{"formula": "W2Nb3Si3C", "sg": "#12", "xc": "r2SCAN+rVV10", "unit cell volume [Å³]": 504.4, "number of atoms in the cell": 36, "volume per atom [Å³]": 14.01}
{"formula": "Sc2Sb2S3Te3", "sg": "#6", "xc": "rev-vdW-DF2", "unit cell volume [Å³]": 272.7, "number of atoms in the cell": 10, "volume per atom [Å³]": 27.27}
{"formula": "GaYN2", "sg": "#156", "xc": "PET-MAD-S 1.6 (machine-learned potential)", "unit cell volume [Å³]": 59.43, "number of atoms in the cell": 4, "volume per atom [Å³]": 14.86}
{"formula": "InNaS2", "sg": "#166", "xc": "DFT-r2SCAN", "unit cell volume (hexagonal axes, Z = 3) [Å³]": 250.8}
{"formula": "CdZnMg2S3Se", "sg": "#123", "xc": "WC", "unit cell volume [Å³]": 147.7, "number of formula units Z": 1}
{"formula": "Ti2VB3", "sg": "Cmcm", "xc": "DFT-r2SCAN", "unit cell volume (Z = 4) [Å³]": 240.2}
{"formula": "Pb3Hg3Sb2WO14", "sg": "#150", "xc": "DFT-PBE", "unit cell volume (23 atoms) [Å³]": 429.8}
{"formula": "Pd4Sr2As3", "sg": "#119", "xc": "SevenNet-l3i5 (machine-learned potential)", "unit cell volume (Z = 2) [Å³]": 386.5, "volume per atom [Å³]": 21.47}
{"formula": "Al3InP3As", "sg": "#25", "xc": "DFT-PBEsol", "unit cell volume [Å³]": 177.4, "number of formula units Z": 1}
{"formula": "Al4GaFe7", "sg": "#164", "xc": "MACE-MPA-0 (machine-learned potential)", "unit cell volume (12 atoms) [Å³]": 148.6}
{"formula": "boron nitride", "sg": "#42", "xc": "GFN1-xTB (tight binding)", "unit cell volume (8 atoms) [Å³]": 74.28, "volume per atom [Å³]": 9.285}
{"formula": "ScAu4", "sg": "#87", "xc": "PET-MAD-S 1.6 (machine-learned potential)", "unit cell volume (10 atoms) [Å³]": 179.5}
{"formula": "zinc hexafluorostannate", "sg": "#148", "xc": "PBE0", "unit cell volume (hexagonal axes, 24 atoms) [Å³]": 348.5, "volume per atom [Å³]": 14.52}
{"formula": "tritin tetraoxide", "sg": "#14", "xc": "HSE06+D3", "unit cell volume (Z = 2) [Å³]": 227.4}
{"formula": "GaCo2Ge", "sg": "#225", "xc": "HSEsol", "unit cell volume (16 atoms) [Å³]": 183.3}
{"formula": "spinel cobalt(II) chromite", "sg": "#227", "xc": "rigid-ion Morse (force field)", "remark": "not the ground state", "unit cell volume (Z = 8) [Å³]": 589.5}
{"formula": "NiTiSb", "sg": "#129", "xc": "HISS+SOC", "unit cell volume [Å³]": 96.95, "number of atoms in the cell": 6}
{"formula": "Al2NiMo", "sg": "#225", "xc": "EAM (force field)", "unit cell volume (Z = 4) [Å³]": 243.6}
{"formula": "BiNiTb", "sg": "#216", "xc": "DFT-r2SCAN", "unit cell volume [Å³]": 269.6, "number of formula units Z": 4}
{"formula": "WTa", "sg": "#11", "xc": "DFT-r2SCAN", "unit cell volume [Å³]": 67.22, "number of formula units Z": 2}
{"formula": "AuRhMg2", "sg": "#123", "xc": "r2SCAN+D3(BJ)-ATM", "unit cell volume (4 atoms) [Å³]": 62.98}
{"formula": "AgSb2As", "sg": "#99", "xc": "DFT-r2SCAN", "unit cell volume (Z = 1) [Å³]": 97.24}
{"formula": "CoLiCs2Br6", "sg": "#164", "xc": "r2SCAN+rVV10", "unit cell volume (10 atoms) [Å³]": 295.2}
{"formula": "rock-salt GaAs", "sg": "Fm-3m", "xc": "PET-MAD-S 1.6 (machine-learned potential)", "unit cell volume (8 atoms) [Å³]": 150.9}